DFT results

We ran r²SCAN on Au3 Bi1 (space group Pmmn) and found that its distance to the convex hull is 48 meV per atom, its cohesive energy Ec is 3.10 eV per atom, its D(EF) is 0.38 per eV per atom, its γ_band is 3.60 mJ/(mol K²), its calculated density is 15.8 g cm⁻³ and its formation energy with SOC is 0.093 eV per atom.

We ran r²SCAN on Ba4 F19 Mg6 (space group I23) and found that its distance to the convex hull is 56 meV per atom, its cohesive energy Ec is 5.08 eV per atom, its D(EF) is 0.11 per eV per atom, its γ_band is 7.8 mJ/(mol K²) and its calculated density is 4.15 g cm⁻³.